Simulation summary

β-SnS (Cmcm)
functional: HSE06+SOC
σ_c/τ (undoped, 300 K): 5.6e-05 ×10¹⁸ per Ω m s
σ_c/τ (undoped, 600 K): 0.030 ×10¹⁸ per Ω m s
σ_c/τ (undoped, 900 K): 0.32 ×10¹⁸ per Ω m s

Zn₂Sn₂AsP₃ (C2)
functional: r2SCAN+SOC
remark: The undoped crystal's own electrons and holes change the coefficient by 10 μV/K or more up to 10¹⁸ per cm³ at 900 K, and the second set's often at heavier doping and lower temperature too. Those values hang on the gap, and on giving electrons and holes the same relaxation time. r2SCAN usually makes a gap too narrow. HSE06 gives these bands a gap of 1.37 eV
σ/τ at zero doping and T = 600 K: 0.00028 ×10¹⁸ per Ω m s
σ/τ at zero doping and T = 900 K: 0.013 ×10¹⁸ per Ω m s

K₃BAs₂ (C2/c)
functional: r2SCAN+SOC
σ/τ at zero doping and T = 900 K: 0.00012 ×10¹⁸ per Ω m s

CaAgP (P-62m)
functional: HSE06+SOC
undoped electrical conductivity over relaxation time along the a axis at 300 K: 0.011 ×10¹⁸ per Ω m s
undoped electrical conductivity over relaxation time along the a axis at 600 K: 0.16 ×10¹⁸ per Ω m s
undoped electrical conductivity over relaxation time along the a axis at 900 K: 0.51 ×10¹⁸ per Ω m s
σ_c/τ (undoped, 300 K): 0.044 ×10¹⁸ per Ω m s
σ_c/τ (undoped, 600 K): 0.53 ×10¹⁸ per Ω m s
σ_c/τ (undoped, 900 K): 1.4 ×10¹⁸ per Ω m s

perovskite SrTaO₂N (I4/mcm)
functional: r2SCAN+SOC
remark: The undoped crystal's own electrons and holes change the coefficient by 10 μV/K or more up to 10¹⁸ per cm³ at 900 K, and the second set's often at heavier doping and lower temperature too. Those values hang on the gap, and on giving electrons and holes the same relaxation time. r2SCAN usually makes a gap too narrow. HSE06 gives these bands a gap of 1.94 eV
undoped electrical conductivity over relaxation time along the a axis at 600 K: 8e-05 ×10¹⁸ per Ω m s
undoped electrical conductivity over relaxation time along the a axis at 900 K: 0.0064 ×10¹⁸ per Ω m s
σ_c/τ (undoped, 600 K): 0.00029 ×10¹⁸ per Ω m s
σ_c/τ (undoped, 900 K): 0.026 ×10¹⁸ per Ω m s

tr6-CaGe₂
functional: HSE06+SOC
undoped electrical conductivity over relaxation time along the a axis at 300 K: 52 ×10¹⁸ per Ω m s
undoped electrical conductivity over relaxation time along the a axis at 600 K: 54 ×10¹⁸ per Ω m s
undoped electrical conductivity over relaxation time along the a axis at 900 K: 57 ×10¹⁸ per Ω m s
σ_c/τ (undoped, 300 K): 45 ×10¹⁸ per Ω m s
σ_c/τ (undoped, 600 K): 45 ×10¹⁸ per Ω m s
σ_c/τ (undoped, 900 K): 48 ×10¹⁸ per Ω m s

paracostibite CoSbS
functional: r2SCAN+SOC
remark: The undoped crystal's own electrons and holes change the coefficient by 10 μV/K or more up to 10¹⁹ per cm³ at 600 K and up to 10²⁰ at 900 K, and the second set's often at heavier doping and lower temperature too. Those values, of which some even have their sign reversed, hang on the gap, and on giving electrons and holes the same relaxation time. r2SCAN usually makes a gap too narrow. HSE06 gives these bands a gap of 1.32 eV
σ/τ at zero doping and T = 300 K: 1.8e-05 ×10¹⁸ per Ω m s
σ/τ at zero doping and T = 600 K: 0.025 ×10¹⁸ per Ω m s
σ/τ at zero doping and T = 900 K: 0.35 ×10¹⁸ per Ω m s

Sr₂CaP₄ (Fdd2)
functional: r2SCAN+SOC
remark: The undoped crystal's own electrons and holes change the coefficient by 10 μV/K or more up to 10¹⁸ per cm³ at 900 K, and the second set's often at heavier doping and lower temperature too. Those values hang on the gap, and on giving electrons and holes the same relaxation time. r2SCAN usually makes a gap too narrow. HSE06 gives these bands a gap of 1.50 eV
σ/τ at zero doping and T = 600 K: 0.00029 ×10¹⁸ per Ω m s
σ/τ at zero doping and T = 900 K: 0.017 ×10¹⁸ per Ω m s

BiRuTe (P2₁/c)
functional: HSE06+SOC
σ/τ at zero doping and T = 600 K: 0.0050 ×10¹⁸ per Ω m s
σ/τ at zero doping and T = 900 K: 0.12 ×10¹⁸ per Ω m s

Cu2HgSiSe2S2 (Fmm2)
functional: r2SCAN+SOC
remark: The undoped crystal's own electrons and holes change the coefficient by 10 μV/K or more up to 10¹⁸ per cm³ at 600 K and up to 10¹⁹ at 900 K, and the second set's often at heavier doping and lower temperature too. Those values, of which some even have their sign reversed, hang on the gap, and on giving electrons and holes the same relaxation time. r2SCAN usually makes a gap too narrow. HSE06 gives these bands a gap of 1.30 eV
σ/τ at zero doping and T = 300 K: 5.1e-05 ×10¹⁸ per Ω m s
σ/τ at zero doping and T = 600 K: 0.033 ×10¹⁸ per Ω m s
σ/τ at zero doping and T = 900 K: 0.38 ×10¹⁸ per Ω m s

BaPt₄As₆ (C2/c)
functional: r2SCAN+SOC
remark: The undoped crystal's own electrons and holes change the coefficient by 10 μV/K or more up to 10¹⁸ per cm³ at 600 K and up to 10¹⁹ at 900 K, and the second set's often at heavier doping and lower temperature too. Those values, of which some even have their sign reversed, hang on the gap, and on giving electrons and holes the same relaxation time. r2SCAN usually makes a gap too narrow. HSE06 gives these bands a gap of 0.64 eV
undoped electrical conductivity over relaxation time along the best-conducting direction at 300 K: 0.00055 ×10¹⁸ per Ω m s
undoped electrical conductivity over relaxation time along the best-conducting direction at 600 K: 0.12 ×10¹⁸ per Ω m s
undoped electrical conductivity over relaxation time along the best-conducting direction at 900 K: 0.93 ×10¹⁸ per Ω m s
undoped electrical conductivity normalised by relaxation time τ (second principal axis, 300 K): 0.00040 ×10¹⁸ per Ω m s
undoped electrical conductivity normalised by relaxation time τ (second principal axis, 600 K): 0.087 ×10¹⁸ per Ω m s
undoped electrical conductivity normalised by relaxation time τ (second principal axis, 900 K): 0.69 ×10¹⁸ per Ω m s

Y2AgP2O (C2/m)
functional: HSE06+SOC
undoped electrical conductivity over relaxation time along the best-conducting direction at 300 K: 0.0040 ×10¹⁸ per Ω m s
undoped electrical conductivity over relaxation time along the best-conducting direction at 600 K: 0.40 ×10¹⁸ per Ω m s
undoped electrical conductivity over relaxation time along the best-conducting direction at 900 K: 2.2 ×10¹⁸ per Ω m s
undoped electrical conductivity normalised by relaxation time τ (second principal axis, 300 K): 0.0024 ×10¹⁸ per Ω m s
undoped electrical conductivity normalised by relaxation time τ (second principal axis, 600 K): 0.20 ×10¹⁸ per Ω m s
undoped electrical conductivity normalised by relaxation time τ (second principal axis, 900 K): 1.0 ×10¹⁸ per Ω m s

ZrOsSi (Pnma)
functional: r2SCAN+SOC
remark: The undoped crystal's own electrons and holes change the coefficient by 10 μV/K or more up to 10²⁰ per cm³ at 300 K, up to 10²¹ at 600 K and up to 10²¹ at 900 K, and the second set's often at heavier doping and lower temperature too. Those values, of which some even have their sign reversed, hang on the overlap, and on giving electrons and holes the same relaxation time. HSE06 gives these bands a gap of 0.02 eV
undoped electrical conductivity over relaxation time along the a axis at 300 K: 11 ×10¹⁸ per Ω m s
undoped electrical conductivity over relaxation time along the a axis at 600 K: 21 ×10¹⁸ per Ω m s
undoped electrical conductivity over relaxation time along the a axis at 900 K: 34 ×10¹⁸ per Ω m s
relaxation-time-normalized electrical conductivity of the undoped crystal parallel to the b axis at 300 K: 10 ×10¹⁸ per Ω m s
relaxation-time-normalized electrical conductivity of the undoped crystal parallel to the b axis at 600 K: 21 ×10¹⁸ per Ω m s
relaxation-time-normalized electrical conductivity of the undoped crystal parallel to the b axis at 900 K: 34 ×10¹⁸ per Ω m s

CuHg₂InS₄ (Pmn2₁)
functional: HSE06+SOC
undoped electrical conductivity over relaxation time along the a axis at 600 K: 0.0039 ×10¹⁸ per Ω m s
undoped electrical conductivity over relaxation time along the a axis at 900 K: 0.075 ×10¹⁸ per Ω m s
relaxation-time-normalized electrical conductivity of the undoped crystal parallel to the b axis at 600 K: 0.0039 ×10¹⁸ per Ω m s
relaxation-time-normalized electrical conductivity of the undoped crystal parallel to the b axis at 900 K: 0.076 ×10¹⁸ per Ω m s
σ_c/τ (undoped, 600 K): 0.0043 ×10¹⁸ per Ω m s
σ_c/τ (undoped, 900 K): 0.086 ×10¹⁸ per Ω m s

Cd₂OTe (I4̄2d)
functional: r2SCAN+SOC
remark: The undoped crystal's own electrons and holes change the coefficient by 10 μV/K or more up to 10²⁰ per cm³ at 300 K, up to 10²⁰ at 600 K and up to 10²¹ at 900 K, and the second set's often at heavier doping and lower temperature too. Those values, of which some even have their sign reversed, hang on the gap, and on giving electrons and holes the same relaxation time. r2SCAN usually makes a gap too narrow. HSE06 gives these bands a gap of 0.41 eV
undoped electrical conductivity over relaxation time along the a axis at 300 K: 0.59 ×10¹⁸ per Ω m s
undoped electrical conductivity over relaxation time along the a axis at 600 K: 2.0 ×10¹⁸ per Ω m s
undoped electrical conductivity over relaxation time along the a axis at 900 K: 3.9 ×10¹⁸ per Ω m s
σ_c/τ (undoped, 300 K): 1.1 ×10¹⁸ per Ω m s
σ_c/τ (undoped, 600 K): 3.2 ×10¹⁸ per Ω m s
σ_c/τ (undoped, 900 K): 5.5 ×10¹⁸ per Ω m s

Ca₃Al₂Si₂ (Immm)
functional: HSE06+SOC
undoped electrical conductivity over relaxation time along the a axis at 300 K: 230 ×10¹⁸ per Ω m s
undoped electrical conductivity over relaxation time along the a axis at 600 K: 230 ×10¹⁸ per Ω m s
undoped electrical conductivity over relaxation time along the a axis at 900 K: 220 ×10¹⁸ per Ω m s
relaxation-time-normalized electrical conductivity of the undoped crystal parallel to the b axis at 300 K: 230 ×10¹⁸ per Ω m s
relaxation-time-normalized electrical conductivity of the undoped crystal parallel to the b axis at 600 K: 230 ×10¹⁸ per Ω m s
relaxation-time-normalized electrical conductivity of the undoped crystal parallel to the b axis at 900 K: 230 ×10¹⁸ per Ω m s

anti-Ruddlesden-Popper Ca₄Sb₂O
functional: r2SCAN+SOC
undoped electrical conductivity over relaxation time along the a axis at 600 K: 0.00013 ×10¹⁸ per Ω m s
undoped electrical conductivity over relaxation time along the a axis at 900 K: 0.0078 ×10¹⁸ per Ω m s
σ_c/τ (undoped, 600 K): 5e-05 ×10¹⁸ per Ω m s
σ_c/τ (undoped, 900 K): 0.0029 ×10¹⁸ per Ω m s

2H-WS2 (P63/mmc)
functional: r2SCAN+SOC
remark: The undoped crystal's own electrons and holes change the coefficient by 10 μV/K or more up to 10¹⁸ per cm³ at 900 K, and the second set's often at heavier doping and lower temperature too. Those values hang on the gap, and on giving electrons and holes the same relaxation time. r2SCAN usually makes a gap too narrow. HSE06 gives these bands a gap of 1.60 eV
σ/τ at zero doping and T = 600 K: 0.00010 ×10¹⁸ per Ω m s
σ/τ at zero doping and T = 900 K: 0.0085 ×10¹⁸ per Ω m s

TlSmSe2 (R-3m)
functional: r2SCAN+SOC
undoped electrical conductivity over relaxation time along the a axis at 900 K: 0.0021 ×10¹⁸ per Ω m s
σ_c/τ (undoped, 900 K): 0.0024 ×10¹⁸ per Ω m s

HfGeTe₄ (Cmc2₁)
functional: r2SCAN+SOC
remark: The undoped crystal's own electrons and holes change the coefficient by 10 μV/K or more up to 10¹⁸ per cm³ at 600 K and up to 10¹⁹ at 900 K, and the second set's often at heavier doping and lower temperature too. Those values hang on the gap, and on giving electrons and holes the same relaxation time. r2SCAN usually makes a gap too narrow. HSE06 gives these bands a gap of 0.64 eV
σ_c/τ (undoped, 300 K): 0.00076 ×10¹⁸ per Ω m s
σ_c/τ (undoped, 600 K): 0.096 ×10¹⁸ per Ω m s
σ_c/τ (undoped, 900 K): 0.58 ×10¹⁸ per Ω m s

BaYAgTe₃ (Cmcm)
functional: r2SCAN+SOC
remark: The undoped crystal's own electrons and holes change the coefficient by 10 μV/K or more up to 10¹⁸ per cm³ at 900 K, and the second set's often at heavier doping and lower temperature too. Those values hang on the gap, and on giving electrons and holes the same relaxation time. r2SCAN usually makes a gap too narrow. HSE06 gives these bands a gap of 1.09 eV
undoped electrical conductivity over relaxation time along the a axis at 600 K: 0.0018 ×10¹⁸ per Ω m s
undoped electrical conductivity over relaxation time along the a axis at 900 K: 0.046 ×10¹⁸ per Ω m s
relaxation-time-normalized electrical conductivity of the undoped crystal parallel to the b axis at 600 K: 0.00068 ×10¹⁸ per Ω m s
relaxation-time-normalized electrical conductivity of the undoped crystal parallel to the b axis at 900 K: 0.019 ×10¹⁸ per Ω m s
σ_c/τ (undoped, 600 K): 0.00092 ×10¹⁸ per Ω m s
σ_c/τ (undoped, 900 K): 0.024 ×10¹⁸ per Ω m s

CaAl₂Ge₂ (P3̄m1)
functional: HSE06+SOC
undoped electrical conductivity over relaxation time along the a axis at 300 K: 11 ×10¹⁸ per Ω m s
undoped electrical conductivity over relaxation time along the a axis at 600 K: 17 ×10¹⁸ per Ω m s
undoped electrical conductivity over relaxation time along the a axis at 900 K: 25 ×10¹⁸ per Ω m s
σ_c/τ (undoped, 300 K): 3.9 ×10¹⁸ per Ω m s
σ_c/τ (undoped, 600 K): 6.4 ×10¹⁸ per Ω m s
σ_c/τ (undoped, 900 K): 10 ×10¹⁸ per Ω m s

Al2SbAs (P-4m2)
functional: r2SCAN+SOC
remark: The undoped crystal's own electrons and holes change the coefficient by 10 μV/K or more up to 10¹⁸ per cm³ at 900 K, and the second set's often at heavier doping and lower temperature too. Those values hang on the gap, and on giving electrons and holes the same relaxation time. r2SCAN usually makes a gap too narrow. HSE06 gives these bands a gap of 1.14 eV
undoped electrical conductivity over relaxation time along the a axis at 600 K: 0.00040 ×10¹⁸ per Ω m s
undoped electrical conductivity over relaxation time along the a axis at 900 K: 0.016 ×10¹⁸ per Ω m s
σ_c/τ (undoped, 600 K): 0.00029 ×10¹⁸ per Ω m s
σ_c/τ (undoped, 900 K): 0.012 ×10¹⁸ per Ω m s

Sr₅Sn₃ (I4/mcm)
functional: HSE06+SOC
σ/τ at zero doping and T = 300 K: 5.5 ×10¹⁸ per Ω m s
σ/τ at zero doping and T = 600 K: 9.1 ×10¹⁸ per Ω m s
σ/τ at zero doping and T = 900 K: 13 ×10¹⁸ per Ω m s